DFT results

| Compound | Symmetry | Theory | Result | experimental value |
|---|---|---|---|---|
| UI3Br | Cmcm | r²SCAN+rVV10 | energy above hull 23 meV/atom; cohesive energy 3.54 eV/atom; density 5.35 g/cm³; formation energy with spin-orbit coupling -1.163 eV/atom | UI3Br (phase not stated): formation enthalpy = -589.6 kJ/mol (single crystal, 298 K) |
| Ba5(AsO4)2(SO4)S | Pm | r2SCAN | energy above hull 16 meV/atom; cohesive energy 5.14 eV/atom; density 4.85 g/cm³ | - |